{"compound": "AlNpO3", "space_group": "R-3c", "system": "237Np Mössbauer parameters", "method": "r²SCAN", "neptunium isomer shift referenced to NpAl2 [mm/s]": 34}
{"compound": "Au2AlSn", "space_group": "P2_1/m", "method": "r²SCAN", "ratio of absorption cross-section to particle volume for a small sphere suspended in water at wavelengths of 400 to 700 nm [μm²/μm³]": 10, "ratio of absorption cross-section to particle volume for a small sphere suspended in water at wavelengths of 700 to 1350 nm [μm²/μm³]": 2.5}
{"compound": "Sc4SiSb", "space_group": "C2/c", "method": "r²SCAN", "electronic density of states at the Fermi level N(EF) [per eV per atom]": 0.76}
{"compound": "VMnIrGa", "space_group": "I-4m2", "method": "r²SCAN", "EFG Vzz (V) [×10²¹ V/m²]": -1.36, "asymmetry parameter of the electric field gradient at V": 0.00, "unsigned quadrupole coupling constant (QCC) of V [MHz]": 1.71, "frequency of the uppermost V NQR line [MHz]": 0.367, "asymmetry parameter of the electric field gradient at Mn": 0.00}